Task: estimate the TM result for RhPt4Al5 (space group P4/m).
Answer: unit cell volume (10 atoms) 140.5 Å³ and volume per atom 14.05 Å³